amorphous SiO2/largely crystalline HfO2 with an oxide layer of 50% Nd and 50% Sc by r2SCAN with HSE06's opening (remark: a learned potential made the glass; 4f levels left out) => calculated slab gap 4.956 eV